DFT results

A Na dopant on an Al site (Na_Al) in Al2O3 glass was studied in HSE (remark: this method missed its lab check; a learned potential made the glass), where its standard deviation over sites of the vertical charge transition level above the VBM, charge -1 to -2 equals 0.32 eV.